Calculated properties

r²SCAN gives IrNi₄La₂Ge₃ (P-4m2) a unit cell volume (Z = 1) of 170.5 Å³ and a volume per atom of 17.05 Å³.
PET-OMat-S (machine-learned potential) gives AgAlS2 (P3m1) a cell volume V of 74.83 Å³ and a number of atoms in the cell of 4.
r²SCANh predicts that Ba₂Ge (Fm-3m) has a unit cell volume of 515.7 Å³ and a number of atoms in the cell of 12.
PBEsol gives PbHgCu₂Se₄ (I-42m) a cell volume V (Z = 2) of 398.8 Å³ and a volume per atom of 24.93 Å³.
r²SCAN gives Ta₂Hf₃N₅ (C2/m) a cell volume V of 223.6 Å³, a number of atoms in the cell of 20 and a volume per atom of 11.18 Å³.
r²SCAN gives Al₄Au₃La₂Sb (P-4m2) a volume of the unit cell of 215.4 Å³, a number of atoms in the cell of 10 and a volume per atom of 21.54 Å³.
PBEsol gives Al₂YLaS₆ (R32) a unit cell volume (hexagonal axes, Z = 3) of 584.0 Å³.
CHGNet 0.3.0 (machine-learned potential) gives Ga3AlPAs3 (P3m1) a unit cell volume of 182.9 Å³ and a number of formula units Z of 1.
PET-OMAD-S (machine-learned potential) gives lanthanum copper oxyselenide (P4/nmm) a unit cell volume of 140.4 Å³ and a number of formula units Z of 2.
PBEsol predicts that A15 IrNb₃ has a unit-cell volume of 133.4 Å³ and a number of atoms in the cell of 8.
PBEsol gives AlGa₂In₃As₆ (P3m1) a unit cell volume (12 atoms) of 305.0 Å³.
rSCAN predicts that TaNa₂CsS₄ (I-42m) has a cell volume V (16 atoms) of 472.6 Å³ and a volume per atom of 29.54 Å³.
r²SCAN gives Zn₃Mg₂S₂O₃ (P1) a cell volume (10 atoms) of 147.8 Å³.
PBE gives Ag₃V (Pm-3m) a cell volume V (Z = 1) of 70.45 Å³ and a volume per atom of 17.61 Å³.
r²SCAN predicts that TiZr2O6 (P-3m1) has a volume of the conventional unit cell (Z = 1) of 93.84 Å³.
PET-MAD-S 1.6 (machine-learned potential) predicts that Sc2Nb2Al3 (P6/mmm) has a unit cell volume of 127.5 Å³ and a number of atoms in the cell of 7.
PBE+D3(BJ) predicts that antimony trioxide (Pccn) has a cell volume of 329.2 Å³, a number of atoms in the cell of 20 and a volume per atom of 16.46 Å³.
r²SCAN predicts that ordered Zn₀.₅Hg₀.₅Se₀.₅Te₀.₅ (R3m) has a unit-cell volume (hexagonal axes, 12 atoms) of 346.9 Å³ and a volume per atom of 28.91 Å³.
MS2 gives Pb₂Ru₂Th (I4/mmm) a unit cell volume of 221.6 Å³ and a number of atoms in the cell of 10.
PBEsol gives RhLaGe₃ (I4mm) a unit cell volume (Z = 2) of 193.9 Å³.
r²SCAN+rVV10 gives InSiPS (Cmc2₁) a cell volume of 364.2 Å³, a number of formula units Z of 4 and a volume per atom of 22.76 Å³.
r²SCAN gives Zn₃IrTi₄ (Pmmm) (remark: doubtful: it relaxed to a cell whose proportions differ from the given one's by over 8%) a unit cell volume (Z = 1) of 120.7 Å³ and a volume per atom of 15.09 Å³.
PBEsol gives MgNi (Pm-3m) a conventional cell volume (2 atoms) of 27.29 Å³.
SevenNet-l3i5+D3(BJ) (machine-learned potential) predicts that Cd₃MgO₄ (P-43m) has a volume of the unit cell of 123.5 Å³, a number of formula units Z of 1 and a volume per atom of 15.44 Å³.